DFT results

Within MACE-MPA-0 (machine-learned potential), a (100)-oriented surface of LiFeN (#31) (5.7 Å film) is found to have a surface energy of 1.22 J/m2.
The point defect Seᵢ in In₂TeSe₂ (#109) was studied in r2SCAN+rVV10 with HSE06 band edges (remark: further charges may be stable), where its emission width at 300 K (hole capture at charge -2) equals 0.33 eV.
Within MACE-MPA-0 (machine-learned potential), Y₂CoPtB (#123) (+3% biaxial strain in the (110) plane, other dimensions held) is found to have a lowest optical phonon at the zone centre (negative if imaginary) of -47.35 cm⁻¹.
Within r2SCAN, TaVWMo₃ (#11) is found to have an absorption of a small sphere in water (400 to 700 nm) of 11 μm²/μm³ and an absorption of a small sphere in water (700 to 1350 nm) of 3.9 μm²/μm³.
Within HSE06, MgCd₃Se₄ (#12) is found to have a volume of 22.4 Å³/atom.
Sr₅Se₄S (#139) was studied in HSE06, where its calculated least direct gap equals 3.14 eV, its calculated band gap with spin-orbit coupling equals 2.95 eV and its calculated least direct gap with spin-orbit coupling equals 3.00 eV.
Within r2SCAN+rVV10, C₂₈H₂₈N₂O₈ (#2) is found to have a field gradient Vzz (N) of -7.05 ×10²¹ V/m², a field gradient's asymmetry (N) of 0.09, a quadrupole coupling size (N) of 3.48 MHz and a highest NQR line (N) of 2.69 MHz.
SrCa₅Mg₄ (#123) was studied in r2SCAN, where its lattice constant a equals 3.987 Å, its lattice constant c equals 22.00 Å, its density equals 1.830 g/cm³, its mean distance to the nearest neighbour equals 3.498 Å and its shortest distance between two atoms equals 3.439 Å.
Within MS0, CoNi₇ (#225) (remark: doubtful: differences from other cells or methods may come from unequal k-meshes, smearings or other settings) is found to have a density of states within about 0.4 eV of the Fermi level of 0.481 states/eV per atom and a spin polarisation near the Fermi level of -40.40 %.
Within r2SCAN, Ag₂Au₃ (#83) is found to have a formation energy of -0.07 eV/atom.
Mg5Te4S (I-4m2) was studied in r2SCAN+rVV10, where its shear modulus equals 14 GPa and its Young's modulus equals 38 GPa.
Ca₂Fe₃O₇ (#4) was studied in HSE06, where its calculated least direct gap equals 1.88 eV.